Computed values

melt-quenched amorphous Se<sub>0.51</sub>Ge<sub>0.33</sub>Te<sub>0.16</sub>; r2SCAN+rVV10 (remark: a learned potential made the glass; its conductivities tend to be high); Cahill–Pohl κ<sub>min</sub> at 300 K 0.27 W/(m·K); Cahill-Pohl minimum thermal conductivity at high temperature 0.27 W/(m·K); compressional wave velocity 2.28 km/s; transverse sound speed c<sub>T</sub> 1.25 km/s